{"compound": "InAlPSb", "space_group": "P3m1", "method": "PBE", "cell volume [Å³]": 113.0, "number of formula units Z": 1}
{"compound": "ordered Mg0.5Cd0.5Se0.75Te0.25", "space_group": "P3m1", "method": "PET-MAD-S 1.6 (machine-learned potential)", "cell volume V (8 atoms) [Å³]": 234.1}
{"compound": "tungsten dioxydifluoride (WO2F2)", "space_group": "Cmcm", "method": "rev-vdW-DF2", "volume of the conventional unit cell [Å³]": 259.1, "number of atoms in the cell": 20, "volume per atom [Å³]": 12.96}
{"compound": "ZrZn3", "space_group": "P6_3/mmc", "method": "PBEsol", "volume of the conventional unit cell (8 atoms) [Å³]": 125.4}
{"compound": "MnP-type tungsten monophosphide", "method": "r²SCAN", "volume of the conventional unit cell [Å³]": 116.3, "number of formula units Z": 4, "volume per atom [Å³]": 14.54}
{"compound": "Ge2ZrSiO6", "space_group": "Pmm2", "method": "SevenNet-0 (machine-learned potential)", "cell volume (Z = 1) [Å³]": 126.0}
{"compound": "rhombohedral BiAlO3", "method": "r²SCAN+rVV10", "volume of the unit cell (hexagonal axes) [Å³]": 329.0, "number of atoms in the cell": 30}
{"compound": "ZrTaP2", "space_group": "P6_3/mmc", "method": "r²SCAN", "unit cell volume (Z = 2) [Å³]": 138.3}
{"compound": "PtNi2Ga", "space_group": "I-4m2", "method": "MACE-MPA-0 (machine-learned potential)", "unit cell volume [Å³]": 102.4, "number of formula units Z": 2, "volume per atom [Å³]": 12.80}
{"compound": "Ba2B6O9(OH)4", "space_group": "P2_1", "method": "r²SCAN", "unit cell volume [Å³]": 496.5, "number of formula units Z": 2}
{"compound": "ThNiC", "space_group": "P4_2/mmc", "method": "r²SCAN", "unit cell volume (Z = 2) [Å³]": 100.0}
{"compound": "Sr2TiNbO6", "space_group": "Fm-3m", "method": "PET-MAD-S 1.6 (machine-learned potential)", "volume of the unit cell (Z = 4) [Å³]": 502.5}